Simulation summary

Formula; Symmetry; System; Method; Zero phonon line (electron capture at charge -3) [eV]; Relaxation energy (electron capture at charge -3) [eV]; Mean phonon energy (electron capture at charge -3) [meV]; Lower bound on the Huang Rhys factor (electron capture at charge -3); Classical barrier to nonradiative capture (electron capture at charge -3) [eV]
Mg2Ge3O8; C2/m; Ge vacancy, position 2a, x/a = 0, y/b = 0, z/c = 0; r2SCAN with HSE06 band edges; 1.45; 1.25; 60; 20.7; 0.01